1. AgCo₂F₆ [P1̄]: r2SCAN+U DOS-weighted average phonon frequency ωav 240 cm-1, Debye temperature ΘD based on the mean phonon frequency ⟨ω⟩ 460 K, maximum phonon gap width Δω_max 0 cm-1, zero-point energy 44.6 meV/atom, cv at 298 K 0.581 J g⁻¹ K⁻¹